{"formula": "TaS", "sg": "#187", "xc": "r²SCAN", "density [g/cm³]": 11.53, "energy above competing phases [meV/atom]": 256, "cohesive energy [eV/atom]": 6.20, "states at Fermi level [per eV per atom]": 0.58, "measured": "TaS (phase not stated): density = 9.2 g/cm³"}
{"formula": "Tc3Rh", "sg": "P63/mmc", "xc": "r²SCAN", "energy of formation [eV/atom]": -0.2}